compound & space group & case & method & a [Å] & c [Å] & density [g cm⁻³] & avg. NN distance r$_{NN}$ [Å] \\
\hline
SmTi2AlN & P4/mmm & at 3 GPa & DFT-PBEsol & 4.148 & 4.654 & 5.954 & 2.296 \\